Computed values

r2SCAN+rVV10 run on AgAu2InTe4 (No. 121) finished: density of states at the Fermi level with spin-orbit coupling = 0.56 per eV per atom
r2SCAN+rVV10 run on La4CICl4 (C2/m) finished: density of states at the Fermi level with spin-orbit coupling = 0.32 per eV per atom
r²SCAN run on In2GaSn (No. 123) finished: density of states at the Fermi level with spin-orbit coupling = 0.45 per eV per atom
r²SCAN run on Ti6GaSb2 (P-62m) finished: density of states at the Fermi level with spin-orbit coupling = 0.47 per eV per atom